LaCrTeO6 in P-31c by r2SCAN+U → specific heat c at T = 300 K 0.403 J g⁻¹ K⁻¹